Calculated properties

[r²SCAN with spin–orbit coupling] SrCl2·2H2O [C2/c], electrons: highest power factor over relaxation time (300 K) = 2.6 ×10¹⁰ W/(m K² s), highest power factor over relaxation time (600 K) = 7.3 ×10¹⁰ W/(m K² s), highest power factor over relaxation time (900 K) = 13 ×10¹⁰ W/(m K² s)
[HSE06 hybrid DFT] β-ZnPrPO [R-3m, #166], mobile electrons: highest power factor over relaxation time (300 K) = 26 ×10¹⁰ W/(m K² s), highest power factor over relaxation time (600 K) = 59 ×10¹⁰ W/(m K² s), highest power factor over relaxation time (900 K) = 83 ×10¹⁰ W/(m K² s)